Simulation summary

- EuCuSi (P63/mmc): r2SCAN total magnetic moment per atom 0.00 Bohr magnetons per atom
- Ba<sub>3</sub>Pb<sub>5</sub>S<sub>8</sub> (R3m): r2SCAN+rVV10 total magnetic moment per atom 0.00 Bohr magnetons per atom
- Ba<sub>3</sub>AlSnF<sub>5</sub> (R3m): r2SCAN total magnetic moment per atom 0.00 Bohr magnetons per atom
- MgNi<sub>2</sub>Cl<sub>6</sub> (Fdd2): r2SCAN+U total magnetic moment per atom 0.44 Bohr magnetons per atom
- Ra<sub>2</sub>BiCoO<sub>6</sub> (Cm): r2SCAN+U (remark: the magnetic order is undecided) total magnetic moment per atom 0.00 Bohr magnetons per atom
- tin selenide (I4mm): r2SCAN+rVV10 total magnetic moment per atom 0.00 Bohr magnetons per atom
- Ni<sub>2</sub>VO<sub>4</sub> (P2/m): r2SCAN+rVV10 total magnetic moment per atom 0.71 Bohr magnetons per atom
- Au<sub>2</sub>ReCl<sub>6</sub> (P2/c): r2SCAN+rVV10 total magnetic moment per atom 0.00 Bohr magnetons per atom
- montroydite (HgO) (Pnma): PBEsol total magnetic moment per atom 0.00 Bohr magnetons per atom
- LaAgSe<sub>2</sub> (P-42<sub>1</sub>m): r2SCAN total magnetic moment per atom 0.00 Bohr magnetons per atom
- Ti<sub>8</sub>CO<sub>4</sub> (P-4m2): r2SCAN+rVV10 total magnetic moment per atom 0.00 Bohr magnetons per atom
- Rb4PdSb4 (C2/m): r2SCAN+rVV10 total magnetic moment per atom 0.00 Bohr magnetons per atom
- Y2CoRuGa (Imm2): PBEsol total magnetic moment per atom 0.00 Bohr magnetons per atom
- AgHgMo2F16 (P-1): r2SCAN+U total magnetic moment per atom 0.00 Bohr magnetons per atom
- Cs<sub>2</sub>CdCrCl<sub>6</sub> (I4/mmm): r2SCAN+rVV10 total magnetic moment per atom 0.40 Bohr magnetons per atom
- KF<sub>3</sub> (R-3m): r2SCAN total magnetic moment per atom 0.00 Bohr magnetons per atom
- sodium iodide (P6<sub>3</sub>/mmc): PBE total magnetic moment per atom 0.00 Bohr magnetons per atom
- Co<sub>3</sub>PtPd<sub>8</sub>Ni<sub>4</sub> (R3m): PBEsol (remark: doubtful) total magnetic moment per atom 0.68 Bohr magnetons per atom
- CaSc4P4 (I4/mmm): r2SCAN total magnetic moment per atom 0.06 Bohr magnetons per atom
- PrNiAs<sub>2</sub> (P4<sub>2</sub>/mmc): PBEsol (remark: 4f moments left out) total magnetic moment per atom 0.00 Bohr magnetons per atom
- Cs<sub>2</sub>HgFeF<sub>6</sub> (Fm-3m): r2SCAN+U total magnetic moment per atom 0.40 Bohr magnetons per atom
- Rh4Ge4As2S7 (Cmc21): PBEsol total magnetic moment per atom 0.00 Bohr magnetons per atom
- YAsSe (Pnma): r2SCAN total magnetic moment per atom 0.00 Bohr magnetons per atom
- CdAl<sub>2</sub>O(BO<sub>3</sub>)<sub>2</sub> (R32): r2SCAN+rVV10 total magnetic moment per atom 0.00 Bohr magnetons per atom